DFT results

When CuAu2Sn4 (C2/m, #12) is calculated with r2SCAN, the real part of the dielectric function at 633 nm is -26 and the imaginary part of the dielectric function at 633 nm is 24. When BaLa5In4 (P4/mmm, #123) is calculated with r2SCAN, the real part of the dielectric function at 633 nm is -4.8 and the imaginary part of the dielectric function at 633 nm is 17. We ran r2SCAN on ordered V2W0.5Mo0.5 (F-43m, #216) and found that its real part of the dielectric function at 633 nm is 13 and its imaginary part of the dielectric function at 633 nm is 44. When AgZn5Ga2 (I4/mmm, #139) is calculated with r2SCAN, the real part of the dielectric function at 633 nm is -37 and the imaginary part of the dielectric function at 633 nm is 21. We ran r²SCAN+rVV10 on Y6PtTe3S2 (C2/m) and found that its real part of the dielectric function at 633 nm is 2.7 and its imaginary part of the dielectric function at 633 nm is 6.8. We ran r2SCAN on CaScAuSn (F-43m, #216) and found that its real part of the dielectric function at 633 nm is 2.8 and its imaginary part of the dielectric function at 633 nm is 13. We ran r2SCAN on Hf4GaC2Te (P-6m2, #187) and found that its real part of the dielectric function at 633 nm is -0.97 and its imaginary part of the dielectric function at 633 nm is 16. We ran r2SCAN on YbMgF4 (C2/c, #15) and found that its real part of the dielectric function at 633 nm is 2.8 and its imaginary part of the dielectric function at 633 nm is 0.36. We ran r2SCAN on NiZn4 (I4/m, #87) and found that its real part of the dielectric function at 633 nm is -7.4 and its imaginary part of the dielectric function at 633 nm is 27. When Zr8Co2Pd (C2/m, #12) is calculated with r2SCAN, the real part of the dielectric function at 633 nm is -0.10 and the imaginary part of the dielectric function at 633 nm is 23. When Sc6Pt2In (Immm) is calculated with r2SCAN, the real part of the dielectric function at 633 nm is -3.5 and the imaginary part of the dielectric function at 633 nm is 17. When Y2NiIrZn (Imm2) is calculated with r2SCAN, the real part of the dielectric function at 633 nm is 1.5 and the imaginary part of the dielectric function at 633 nm is 16. When La3Ag9Ga2 (Immm, #71) is calculated with r2SCAN, the real part of the dielectric function at 633 nm is -11 and the imaginary part of the dielectric function at 633 nm is 16. We ran r2SCAN on Ca7In10 (R-3m, #166) and found that its real part of the dielectric function at 633 nm is -5.8 and its imaginary part of the dielectric function at 633 nm is 22. We ran r2SCAN on Au2SiBi (R-3m, #166) and found that its real part of the dielectric function at 633 nm is -25 and its imaginary part of the dielectric function at 633 nm is 27. We ran r2SCAN on Cu3Te2S2 (C2/m, #12) and found that its real part of the dielectric function at 633 nm is -0.50 and its imaginary part of the dielectric function at 633 nm is 17. When Ba2Pd6BAs (R-3m, #166) is calculated with r2SCAN, the real part of the dielectric function at 633 nm is 1.1 and the imaginary part of the dielectric function at 633 nm is 18. We ran r2SCAN on MoNi2Rh (Pmm2) and found that its real part of the dielectric function at 633 nm is 6.5 and its imaginary part of the dielectric function at 633 nm is 46. When Ni2IrZn6 (P-3m1) is calculated with r2SCAN, the real part of the dielectric function at 633 nm is -5.9 and the imaginary part of the dielectric function at 633 nm is 19. We ran r2SCAN on MgZn2Al (Cmcm, #63) and found that its real part of the dielectric function at 633 nm is -17 and its imaginary part of the dielectric function at 633 nm is 43. When Zr4IrC2 (Cmcm) is calculated with r2SCAN, the real part of the dielectric function at 633 nm is 0.71 and the imaginary part of the dielectric function at 633 nm is 15. We ran r2SCAN on LaNi4In6 (I-42m, #121) and found that its real part of the dielectric function at 633 nm is 6.4 and its imaginary part of the dielectric function at 633 nm is 32. When YRh2Zn4 (P42/mnm) is calculated with r2SCAN, the real part of the dielectric function at 633 nm is -7.0 and the imaginary part of the dielectric function at 633 nm is 22. We ran r2SCAN on La2Ni3Si5 (Ibam, #72) and found that its real part of the dielectric function at 633 nm is 4.0 and its imaginary part of the dielectric function at 633 nm is 19. When CaCoPt2Si2 (Cmmm, #65) is calculated with r2SCAN, the real part of the dielectric function at 633 nm is -4.0 and the imaginary part of the dielectric function at 633 nm is 14. When La4P3Te (P6_3/mmc, #194) is calculated with r²SCAN+rVV10, the real part of the dielectric function at 633 nm is 12 and the imaginary part of the dielectric function at 633 nm is 5.2. We ran r2SCAN on Ti6FeGa2 (P-62m, #189) and found that its real part of the dielectric function at 633 nm is 4.7 and its imaginary part of the dielectric function at 633 nm is 20. We ran r2SCAN on MgRuRhSi (F-43m, #216) and found that its real part of the dielectric function at 633 nm is 4.9 and its imaginary part of the dielectric function at 633 nm is 12. When Sc4Zn3Si (R-3m, #166) is calculated with r2SCAN, the real part of the dielectric function at 633 nm is 2.5 and the imaginary part of the dielectric function at 633 nm is 21. When La3PTe2 (C2/c, #15) is calculated with r²SCAN+rVV10, the real part of the dielectric function at 633 nm is 4.3 and the imaginary part of the dielectric function at 633 nm is 1.9. When Ni4GaSi (Pmc21) is calculated with r2SCAN, the real part of the dielectric function at 633 nm is -6.2 and the imaginary part of the dielectric function at 633 nm is 17. When Hf4Zn (I4/mmm, #139) is calculated with r2SCAN, the real part of the dielectric function at 633 nm is 0.46 and the imaginary part of the dielectric function at 633 nm is 18.